Calculated properties

compound  symmetry  system  functional  remark  bulk modulus B0 [GPa]
BaAsS3  P21/c  -  r2SCAN+rVV10  -  28
triclinic YPSe2S2  P-1, triclinic  -  r2SCAN+rVV10  -  22
rhombohedral U2CaSrO8  R-3m, rhombohedral  -  r²SCAN  -  150
LiCu2AsS4  I-42m  -  r²SCAN  -  62
BaSr3Sn2  Pmc21  -  r²SCAN  -  26
AgFeMo2O8  C2/m  -  r2SCAN+rVV10  -  48
ScZrS2  R3m  -  r²SCAN  -  123
tetragonal Cu2CaO4  I41/a, tetragonal  -  r²SCAN  -  132
trigonal Ga2V3HfN2  P3m1, trigonal  -  r²SCAN  -  157
hexagonal AlAuV  P63/mmc, hexagonal  -  SevenNet-l3i5 (machine-learned potential)  not the ground state  157
tetragonal Pt7Ti  I4/mmm, tetragonal  -  r²SCAN  -  260
Zr2VTe4  C2/m  -  r2SCAN+rVV10  -  57
tetragonal FeMoTa6  I4/mmm, tetragonal  -  r²SCAN  -  207
tetragonal CaNaHO  P4/nmm, tetragonal  -  r2SCAN+rVV10  -  58
ZrCu4Mg  F-43m  -  HSE  -  112
ZrCuIn  F-43m  -  LDA  -  122
CrB-type YGe  Cmcm, orthorhombic  -  HSE  -  84
orthorhombic UHgO4  Cmmm, orthorhombic  -  r²SCAN  -  74
monoclinic CdZnCa2P2  P2/m, monoclinic  2/2 superlattice  GGA-PBEsol  -  60
SrPd4CuIn2  R-3m  -  r²SCAN  -  77
orthorhombic Hg2Zn2SeTe3  Pmm2, orthorhombic  -  N12  -  44
rhombohedral HfTeH2  R-3m, rhombohedral  -  PET-OMAD-S+D3(BJ) (machine-learned potential)  -  50
hexagonal ordered Sc1.5Al0.5N  P63/mmc, hexagonal  -  r²SCAN  -  134
tetragonal Ni2TiHfGe4  P4mm, tetragonal  -  r²SCAN  -  133